Simulation summary

AgIn2AsTe2 in No. 119 | r2SCAN+rVV10 | phonon entropy Sph(50 K) 61.2 J/(mol K) | phonon entropy Sph(100 K) 126.6 J/(mol K) | phonon entropy Sph(200 K) 216.0 J/(mol K) | phonon entropy Sph(298 K) 273.0 J/(mol K) | phonon entropy Sph(600 K) 375.6 J/(mol K) | phonon entropy Sph(1000 K) 451.8 J/(mol K)
scandium copper oxide Sc3CuO in No. 63 | DFT-r2SCAN | phonon entropy Sph(50 K) 8.0 J/(mol K) | phonon entropy Sph(100 K) 35.0 J/(mol K) | phonon entropy Sph(200 K) 92.0 J/(mol K) | phonon entropy Sph(298 K) 134.5 J/(mol K) | phonon entropy Sph(600 K) 217.0 J/(mol K) | phonon entropy Sph(1000 K) 279.5 J/(mol K)
CuSeO4 in No. 62 | DFT-r2SCAN | phonon entropy Sph(50 K) 9.6 J/(mol K) | phonon entropy Sph(100 K) 33.6 J/(mol K) | phonon entropy Sph(200 K) 82.2 J/(mol K) | phonon entropy Sph(298 K) 121.8 J/(mol K) | phonon entropy Sph(600 K) 208.8 J/(mol K) | phonon entropy Sph(1000 K) 280.8 J/(mol K)
FeSn(PO4)2 in No. 11 | r2SCAN+U | phonon entropy Sph(50 K) 11 J/(mol K) | phonon entropy Sph(100 K) 47 J/(mol K) | phonon entropy Sph(200 K) 126 J/(mol K) | phonon entropy Sph(298 K) 196 J/(mol K) | phonon entropy Sph(600 K) 356 J/(mol K) | phonon entropy Sph(1000 K) 496 J/(mol K)
La2Rh3Sn5 in Ibam | DFT-r2SCAN | phonon entropy Sph(50 K) 58 J/(mol K) | phonon entropy Sph(100 K) 162 J/(mol K) | phonon entropy Sph(200 K) 310 J/(mol K) | phonon entropy Sph(298 K) 405 J/(mol K) | phonon entropy Sph(600 K) 576 J/(mol K) | phonon entropy Sph(1000 K) 703 J/(mol K)
sodium manganese vanadium oxide NaMnVO4 in No. 62 | r2SCAN+U | phonon entropy Sph(50 K) 11.9 J/(mol K) | phonon entropy Sph(100 K) 42.7 J/(mol K) | phonon entropy Sph(200 K) 105.0 J/(mol K) | phonon entropy Sph(298 K) 154.7 J/(mol K) | phonon entropy Sph(600 K) 259.0 J/(mol K) | phonon entropy Sph(1000 K) 343.7 J/(mol K)
SrBi6O4(PO4)4 in No. 2 | DFT-r2SCAN | phonon entropy Sph(50 K) 81 J/(mol K) | phonon entropy Sph(100 K) 229 J/(mol K) | phonon entropy Sph(200 K) 484 J/(mol K) | phonon entropy Sph(298 K) 688 J/(mol K) | phonon entropy Sph(600 K) 1128 J/(mol K) | phonon entropy Sph(1000 K) 1497 J/(mol K)
MgHgTe2 in R3m | r2SCAN+rVV10 | phonon entropy Sph(50 K) 45.2 J/(mol K) | phonon entropy Sph(100 K) 88.4 J/(mol K) | phonon entropy Sph(200 K) 146.8 J/(mol K) | phonon entropy Sph(298 K) 184.4 J/(mol K) | phonon entropy Sph(600 K) 252.8 J/(mol K) | phonon entropy Sph(1000 K) 303.2 J/(mol K)
PrCu3Fe4O12 in Im-3 | r2SCAN+U | phonon entropy Sph(50 K) 12 J/(mol K) | phonon entropy Sph(100 K) 66 J/(mol K) | phonon entropy Sph(200 K) 214 J/(mol K) | phonon entropy Sph(298 K) 350 J/(mol K) | phonon entropy Sph(600 K) 650 J/(mol K) | phonon entropy Sph(1000 K) 892 J/(mol K)
Ho2NiB4O10 in No. 14 | r2SCAN+U | phonon entropy Sph(50 K) 8 J/(mol K) | phonon entropy Sph(100 K) 41 J/(mol K) | phonon entropy Sph(200 K) 122 J/(mol K) | phonon entropy Sph(298 K) 207 J/(mol K) | phonon entropy Sph(600 K) 422 J/(mol K) | phonon entropy Sph(1000 K) 615 J/(mol K)
Hf(AsO4)F in No. 12 | DFT-r2SCAN | phonon entropy Sph(50 K) 9.1 J/(mol K) | phonon entropy Sph(100 K) 34.3 J/(mol K) | phonon entropy Sph(200 K) 90.3 J/(mol K) | phonon entropy Sph(298 K) 136.5 J/(mol K) | phonon entropy Sph(600 K) 238.0 J/(mol K) | phonon entropy Sph(1000 K) 322.0 J/(mol K)
Na2MoO4 in Fd-3m | DFT-r2SCAN | phonon entropy Sph(50 K) 9.1 J/(mol K) | phonon entropy Sph(100 K) 39.2 J/(mol K) | phonon entropy Sph(200 K) 102.9 J/(mol K) | phonon entropy Sph(298 K) 153.3 J/(mol K) | phonon entropy Sph(600 K) 258.3 J/(mol K) | phonon entropy Sph(1000 K) 342.3 J/(mol K); vs experiment: standard entropy = 38.1 cal/(mol K) (298 K)
NZP-type RbZr2(PO4)3 | DFT-r2SCAN | phonon entropy Sph(50 K) 36 J/(mol K) | phonon entropy Sph(100 K) 104 J/(mol K) | phonon entropy Sph(200 K) 234 J/(mol K) | phonon entropy Sph(298 K) 342 J/(mol K) | phonon entropy Sph(600 K) 587 J/(mol K) | phonon entropy Sph(1000 K) 796 J/(mol K)
aluminum vanadium oxide AlVO4 in No. 12 | DFT-r2SCAN | phonon entropy Sph(50 K) 1.8 J/(mol K) | phonon entropy Sph(100 K) 12.6 J/(mol K) | phonon entropy Sph(200 K) 48.0 J/(mol K) | phonon entropy Sph(298 K) 83.4 J/(mol K) | phonon entropy Sph(600 K) 166.8 J/(mol K) | phonon entropy Sph(1000 K) 237.6 J/(mol K)
YMgO(BO3) in No. 62 | DFT-r2SCAN | phonon entropy Sph(50 K) 6.3 J/(mol K) | phonon entropy Sph(100 K) 26.6 J/(mol K) | phonon entropy Sph(200 K) 74.9 J/(mol K) | phonon entropy Sph(298 K) 116.9 J/(mol K) | phonon entropy Sph(600 K) 212.8 J/(mol K) | phonon entropy Sph(1000 K) 294.7 J/(mol K)
Li16Nb2ON8 in R-3 | DFT-r2SCAN | phonon entropy Sph(50 K) 8 J/(mol K) | phonon entropy Sph(100 K) 51 J/(mol K) | phonon entropy Sph(200 K) 205 J/(mol K) | phonon entropy Sph(298 K) 370 J/(mol K) | phonon entropy Sph(600 K) 759 J/(mol K) | phonon entropy Sph(1000 K) 1083 J/(mol K)